1. B2SbAs in P-4m2: DFT (LDA) unit cell volume (4 atoms) 62.59 Å³
2. zinc-blende SiGe in F-43m: MACE-MPA-0 (machine-learned potential) unit cell volume 173.6 Å³, number of atoms in the cell 8
3. Ag7 Au1 Cu1 in P312: DFT (r2SCAN) unit cell volume (9 atoms) 150.3 Å³
4. Fe1 Pd1 Pt1 in P4mm: DFT (r2SCAN) unit cell volume 85.62 Å³, number of atoms in the cell 6
5. PbH3BrClF in Pnma: r²SCAN+D3(BJ) unit cell volume (28 atoms) 588.3 Å³
6. Nb1 V4 Zr1 in F-43m: DFT (r2SCAN) unit cell volume 377.2 Å³, number of atoms in the cell 24
7. Cd1 S3 Zn2 in R3m: DFT (r2SCAN) unit cell volume (hexagonal axes, 18 atoms) 385.4 Å³, volume per atom 21.41 Å³
8. Li3 Pd2 Tl1 in P4/mmm: DFT (PBE) unit cell volume 93.30 Å³, number of atoms in the cell 6
9. Cu3 S2 Te2 V1 in Cmm2: PET-MAD-S 1.6 (machine-learned potential) unit cell volume (16 atoms) 360.4 Å³
10. Cd7 Sn1 in P4/mmm: DFT (LDA) unit cell volume (Z = 1) 165.0 Å³
11. Ba3 Ge1 Nb32 O56 in Pm: DFT (r2SCAN) unit cell volume 1149 Å³, number of atoms in the cell 92
12. Mg4CuTl in I422: hybrid DFT (HSE06) unit cell volume (Z = 2) 256.7 Å³
13. ordered Mg<sub>0.4</sub>Cd<sub>0.6</sub>S in I-4m2: BLYP unit cell volume (20 atoms) 519.2 Å³
14. Ca4Ga2Mn2O11 in P4/mmm: PET-OMat-S (machine-learned potential) (remark: not the ground state) unit cell volume 222.8 Å³, number of formula units Z 1, volume per atom 11.73 Å³
15. Pb1 Sn2 Te4 Zn1 in P2/m: DFT (r2SCAN) unit cell volume 245.8 Å³, number of formula units Z 1
16. Li14 N6 O3 P2 in P-3: DFT (r2SCAN) unit cell volume (Z = 1) 219.0 Å³, volume per atom 8.760 Å³
17. BaCaZr2O6 in P4/mmm: SevenNet-l3i5 (machine-learned potential) unit cell volume 149.1 Å³, number of formula units Z 1, volume per atom 14.91 Å³
18. Sc5CoAu2 in Pbam: DFT (r2SCAN) unit cell volume (Z = 2) 317.8 Å³
19. Cd1 Mg1 S2 in P3m1: PBEsol+D3 unit cell volume 91.99 Å³, number of formula units Z 1, volume per atom 23.00 Å³
20. Cr3 N2 in I4/mmm: DFT (r2SCAN) unit cell volume 99.50 Å³, number of atoms in the cell 10
21. Cd1 Hg3 S1 Te4 Zn1 in Cm: DFT (r2SCAN) unit cell volume 638.2 Å³, number of formula units Z 2, volume per atom 31.91 Å³
22. C2 Si1 Sn1 in Imm2: DFT (PBE) unit cell volume 236.7 Å³, number of formula units Z 4
23. Ti2RuOs3Ge2 in Pn-3m: DFT (r2SCAN) unit cell volume 224.2 Å³, number of atoms in the cell 16
24. Ca6 Ge2 O1 S1 in C2/m: DFT (PBEsol) unit cell volume 474.8 Å³, number of atoms in the cell 20